r2SCAN gives Ta5Nb (Cmmm, no. 65) a NN Ta–Nb separation of 2.84 Å and a NN Ta–Ta separation of 2.86 Å.
r2SCAN predicts that SrHfRh (P4/nmm, no. 129) has a NN Hf–Rh separation of 2.65 Å and a NN Sr–Rh separation of 3.49 Å.
r2SCAN gives CaPdAs (P6_3/mmc, no. 194) a NN Pd–As separation of 2.44 Å and a NN Ca–Pd separation of 3.20 Å.
r2SCAN+rVV10 predicts that Na2CeNp2S6 (C2/m) has a NN Ce–S separation of 2.75 Å, a NN Np–S separation of 2.76 Å and a NN Na–S separation of 2.92 Å.
r2SCAN gives Zr2TiCu (P4/mmm) a NN Zr–Cu separation of 2.85 Å and a NN Zr–Ti separation of 3.02 Å.
r2SCAN gives Mg2PdPt9 (P4/mmm, no. 123) a NN Mg–Pt separation of 2.77 Å, a NN Pd–Pt separation of 2.77 Å and a NN Pt–Pt separation of 2.77 Å.
r2SCAN gives La4PdC (C2/c) a NN La–C separation of 2.56 Å and a NN La–Pd separation of 2.87 Å.
r2SCAN+rVV10 gives Ba7AgSb2O2 (I4/mmm, no. 139) a NN Ba–O separation of 2.66 Å, a NN Ba–Sb separation of 3.49 Å and a NN Ba–Ag separation of 3.76 Å.
r2SCAN+rVV10 predicts that CsBeCrTe3 (Cmcm, no. 63) has a NN Be–Te separation of 2.44 Å, a NN Cr–Te separation of 2.77 Å and a NN Cs–Te separation of 3.81 Å.
r2SCAN predicts that Hf4AuPN2 (P-6m2, no. 187) has a NN Hf–N separation of 2.25 Å, a NN Hf–P separation of 2.60 Å and a NN Hf–Au separation of 2.91 Å.
r2SCAN gives SrRuO4F (C2/m) a NN Ru–O separation of 1.70 Å, a NN Ru–F separation of 2.34 Å and a NN Sr–F separation of 2.37 Å.
r2SCAN predicts that Cs2Cr2O7 (P-1, no. 2) has a NN Cr–O separation of 1.60 Å and a NN Cs–O separation of 3.01 Å.